DFT results

SnCdSeTe [R3m] / rVV10 / cell volume (hexagonal axes, Z = 3) 345.7 Å³ / volume per atom 28.81 Å³
Bi2Ga4O9 [Pbam] / r2SCAN / cell volume (Z = 2) 390.9 Å³
Mg2ZnTe3 [Cc] / r2SCAN / cell volume (Z = 4) 767.0 Å³
Sc3Sn [P63/mmc] / SevenNet-l3i5 (machine-learned potential) / cell volume 183.7 Å³ / number of formula units Z 2
MgAg2SiSe4 [I-42m] / HSE06 / cell volume 406.0 Å³ / number of atoms in the cell 16 / volume per atom 25.38 Å³
Mn3SbN [P-4m2] / r2SCAN / cell volume (5 atoms) 74.50 Å³
TiAu [P4/mmm] / MACE-MPA-0 (machine-learned potential) / cell volume (2 atoms) 34.21 Å³
Li8Th3ZrTe12 [P2] / r2SCAN / cell volume 698.2 Å³ / number of atoms in the cell 24
ScZr2Sb [Cmcm] / r2SCAN / cell volume 376.0 Å³ / number of formula units Z 4
FeScRuO5 [P21/c] / r2SCAN+U / cell volume 329.0 Å³ / number of atoms in the cell 32 / volume per atom 10.28 Å³
Ca2Ga2O5 [Ima2] / TM (remark: doubtful: the cell isn't fully relaxed) / cell volume (36 atoms) 440.8 Å³ / volume per atom 12.24 Å³
CuAu-I-type PtMn / MACE-MPA-0 (machine-learned potential) (remark: doubtful: it relaxed to a cell whose proportions differ from the given one's by over 8%) / cell volume 30.02 Å³ / number of atoms in the cell 2
Ti3Mo2Pt [Cmmm] / MACE-MPA-0 (machine-learned potential) / cell volume (24 atoms) 375.9 Å³
K6Li5TlBa5Zn6GeF36 [Cm] / r2SCAN / cell volume 1624 Å³ / number of formula units Z 2 / volume per atom 13.53 Å³
NbMoCo5Pt [P1] / r2SCAN (remark: doubtful) / cell volume 298.1 Å³ / number of atoms in the cell 24 / volume per atom 12.42 Å³
cubic GeTe [Fm-3m] / SCAN+rVV10 / cell volume (8 atoms) 206.9 Å³